First-principles data

compound & space group & system & theory & energy given off on taking up O2 [eV per molecule] & mass that the first step takes up as O2 [%] \\
\hline
Sc10RuRhPd6CuHg & P4/nmm & species: O2 & DFT (r2SCAN) & 12.44 & 1.0 \\